Calculated properties

Crystal, Space group, Case, Theory, Remark, Result
monoclinic ZrTeS₄, C2/m, -, rev-vdW-DF2, -, minimum optical phonon frequency ω_min at the Γ point (imaginary modes negative) 43.36 cm^-1
triclinic C₁₅H₈Cl₄N₂O, P1̄, -, r2SCAN+rVV10, -, number of electrons in occupied 2p states per C atom 2.6; occupied C 2p band center relative to the valence band maximum -5.23 eV; number of electrons in occupied 1s states per H atom 0.7; occupied H 1s band center relative to the valence band maximum -6.02 eV; number of electrons in occupied 2p states per O atom 4.7; occupied O 2p band center relative to the valence band maximum -3.37 eV
monoclinic Sr₄Te₂SeS, P2/m, -, r2SCAN and r2SCAN+rVV10, -, frequency of the highest polar LO mode 223 cm^-1
monoclinic Rb₆AlSb₃, P2₁/m, -, HSE06 with spin–orbit coupling, -, "intrinsic electrical conductivity in the most conductive direction divided by the relaxation time at 600 K 0.0010 ×10¹⁸ per Ω m s; intrinsic electrical conductivity in the most conductive direction divided by the relaxation time at 900 K 0.033 ×10¹⁸ per Ω m s; relaxation-time-normalized conductivity at 600 K (undoped, second-highest principal value) 0.00098 ×10¹⁸ per Ω m s; relaxation-time-normalized conductivity at 900 K (undoped, second-highest principal value) 0.030 ×10¹⁸ per Ω m s; lowest principal conductivity over scattering time at 600 K without doping 0.00051 ×10¹⁸ per Ω m s; lowest principal conductivity over scattering time at 900 K without doping 0.015 ×10¹⁸ per Ω m s"
orthorhombic ScZnGaO₄, Imma, -, r2SCAN+D3(BJ), -, formation energy per atom -2.60 eV per atom
monoclinic C₁₀H₈Br₂Cl₂CuN₂, P2₁/c, -, DFT-HSE06, -, computed E_gap 3.27 eV
TlMnICl2, P21/m, -, r2SCAN+U+rVV10, -, number of electrons in occupied 6s states per Tl atom 2.0; occupied Tl 6s band center relative to the valence band maximum -3.49 eV; number of electrons in occupied 6p states per Tl atom 0.8; number of electrons in occupied 3d states per Mn atom 5.2; occupied Mn 3d band center relative to the valence band maximum -3.22 eV; number of electrons in occupied 5p states per I atom 5.4
cubic platinum digermanide, Fm3̄m, -, DFT (LDA), -, electronic DOS in a window of about ±0.2 eV centered on the Fermi energy 0.459 states/eV per atom; mean magnitude of the group velocity on the Fermi surface 7.319 10⁵ m/s
tetragonal CaAg₂Si₂, I4/mmm, -, rVV10, -, computed E_gap 0.00 eV
tetragonal BaPt₂Zn₉, I4₁/amd, -, DFT-r2SCAN, -, L* (CIELAB colour) 82; CIELAB a* 3; b* 4; chroma C* 5
orthorhombic Rb₂MnGeS₄, Fddd, -, r2SCAN+rVV10, -, energy separation to the next valence band of the same spin 0.12 eV
wurtz-stannite Cu₂HgSiS₄, -, "vanadium-on-copper substitution, on 1 of 8 sublattice sites", DFT-r2SCAN, -, total spin magnetic moment of the cell 2.074 μB; maximum spin magnetic moment on a single atom 2.315 μB
tetragonal BiOCl(001) on tetragonal Ba₃TiS₅(001), -, -, r2SCAN+rVV10 with HSE06 band edges, -, valence band offset ΔE_v (positive if lower in the substrate) -2.05 eV; conduction band offset ΔE_c (positive if lower in the substrate) -0.890 eV
Be2GeO4, P-1, -, DFT-HSE06, -, computed direct gap E_g^dir 5.45 eV; computed SOC-corrected band gap 5.42 eV
tetragonal MgCdZn₂S₄, I4̄2m, -, DFT-r2SCAN, -, bulk modulus K 68 GPa
rhombohedral Pr₃Th₅As₈, R3̄m, boron interstitial, r2SCAN+rVV10, sensitive to the k-mesh, E_b of one added B atom -2.31 eV